Calculated properties

Task: estimate the DFT (PBEsol) result for ScGaN2 (space group P-4m2).
Answer: unit cell volume 51.22 Å³ and number of formula units Z 1

Task: estimate the rev-vdW-DF2 result for HgMoF6 (space group R-3m) (remark: doubtful).
Answer: unit cell volume (hexagonal axes, 24 atoms) 437.3 Å³

Q: What does r2SCAN meta-GGA give for MgBe2H6 (space group Ibam)?
A: The cell volume V (Z = 4) is 345.6 Å³ and the volume per atom is 9.600 Å³.

Q: What does DFT (PBEsol) give for Pb5Se2Te3 (space group C2/m)?
A: The cell volume V is 628.7 Å³, the number of atoms in the cell is 20 and the volume per atom is 31.44 Å³.

Task: estimate the r2SCAN meta-GGA result for VNiRhGa (space group F-43m).
Answer: conventional cell volume 207.2 Å³ and number of atoms in the cell 16

Q: What does MS0 give for ZrRuGa (space group P-62m)?
A: The cell volume V (9 atoms) is 146.8 Å³.

Task: estimate the r2SCAN+rVV10 result for Se8S (space group P2/c).
Answer: cell volume (18 atoms) 499.0 Å³

Task: estimate the rigid-ion Morse (force field) result for Ca2MgO3 (space group P-3m1).
Answer: conventional cell volume (Z = 1) 73.42 Å³ and volume per atom 12.24 Å³

Task: estimate the HSE06 hybrid DFT result for Rb2Hg4ScAlTe8 (space group P222).
Answer: volume of the unit cell 639.0 Å³ and number of formula units Z 1

Task: estimate the DFT (PBEsol) result for CsKH2O2 (space group P1).
Answer: volume of the conventional unit cell 96.08 Å³, number of formula units Z 1 and volume per atom 16.01 Å³

Q: What does r2SCAN+D3(BJ) give for tantalum trisulfide (TaS3) (space group P21/m)?
A: The volume of the conventional unit cell (16 atoms) is 297.8 Å³ and the volume per atom is 18.62 Å³.

Task: estimate the r2SCAN meta-GGA result for NaHg3 (space group P63/mmc).
Answer: volume of the unit cell (8 atoms) 195.5 Å³

Q: What does DFT-LDA give for FeI3 (space group P-31m) (remark: doubtful)?
A: The conventional cell volume is 224.3 Å³ and the number of formula units Z is 2.

Task: estimate the r2SCAN+D3(BJ)+SOC result for BaRh2Sn (space group Pmmn).
Answer: unit cell volume 192.0 Å³ and number of formula units Z 2

Task: estimate the rVV10 result for Zr3TeSe5 (space group P31m).
Answer: unit cell volume (Z = 1) 244.5 Å³

Q: What does PET-OMat-S (machine-learned potential) give for NaLaTe2 (space group R-3m)?
A: The volume of the conventional unit cell (hexagonal axes) is 421.9 Å³, the number of atoms in the cell is 12 and the volume per atom is 35.16 Å³.